First-principles data

crystal & symmetry & case & functional & remark & result \\
\hline
Rb2CeYS4 & P2/m & - & r²SCAN+rVV10 & - & heat of formation -2.1 eV per atom \\
Nd4GeO8 & Pnma, orthorhombic & - & r²SCAN shifted to the HSE06 gap & - & refractive index n (λ → ∞) 1.95; high-frequency relative permittivity 3.80; optical constant n at 589 nm 1.98; long-wavelength Δn 0.047; birefringence value (Δn) at λ = 589 nm 0.051; Abbe coefficient 42 \\
PbMnTeO6 & P312 & - & r²SCAN+U & - & electron density-of-states effective mass 2.5 m_e; CB effective density of states at room temperature 1e+20 per cm³; splitting between the lowest CB and the next like-spin CB 0.24 eV; effective mass of holes 0.64 m_e; m*_DOS,h 0.65 m_e; VB effective density of states at room temperature 1.3e+19 per cm³ \\
Tl2Pb2Ge2O7 & P-3m1, trigonal & - & r²SCAN shifted to the HSE06 gap & - & index of refraction at 589 nm for light polarized perpendicular to the c-axis 2.17; refractive index at 589 nm for light polarized along c 2.16 \\
RbAu3Se2 & P-3m1, trigonal & - & r²SCAN+rVV10 & - & Rb RMS displacement per axis at 298 K 0.197 Å; Au RMS displacement per axis at 298 K 0.169 Å; Se RMS displacement per axis at 298 K 0.160 Å \\
(101)-oriented CaPt2Ge2 surface & P4/nmm, tetragonal & half a layer of Ca termination above PtGe & r2SCAN & - & vacuum work function 3.3 eV \\
Ni5Cu2Zn & I4/mmm, tetragonal & - & r2SCAN & - & L* 85; color coordinate a* -1; CIELAB b* 7; chroma C* 7 \\
TlAuSe & Imma, orthorhombic & - & r²SCAN+rVV10 & - & absorption cross section per particle volume (C_abs/V) for a small sphere immersed in water, 400 to 700 nm 7.9 μm²/μm³; absorption cross section per particle volume (C_abs/V) for a small sphere immersed in water, 700 to 1350 nm 1.9 μm²/μm³ \\
Pnma NiGe(001) on Pca21 CoAsS(010) & - & - & r²SCAN+rVV10 & this method failed a lab check: work of separation & work of separation W_sep 1.46 J/m^2 \\
C7H7ClCoN2O4 & C2/c & - & HSE06 & - & calculated monolayer bandgap Eg 3.98 eV \\
caesium tetraiodomercurate & P21/m, monoclinic & - & r²SCAN+rVV10 & - & shortest Hg–I distance 2.78 Å; shortest Cs–I distance 3.78 Å \\
LaZrP2 & R-3m & - & r2SCAN & - & volume 22 Å^3/atom \\
Ti7Sn3H2 & Cmmm, orthorhombic & - & PBEsol & - & modulus of rigidity 55 GPa; Young modulus 144 GPa \\
K4H2ClBr & P2/m, monoclinic & +3% biaxial strain in the (001) plane, other dimensions held & HSE06 & - & calculated band gap 4.5 eV \\
LiGa(NH2)4 & P21/c, monoclinic & - & r²SCAN+rVV10 & - & bulk layer spacing d 6.01 Å; nearest atom-pair distance across the interlayer gap 2.16 Å \\
In2SbP & I-42d & - & GW (G0W0 from r²SCAN) & - & calculated band gap 0.7 eV \\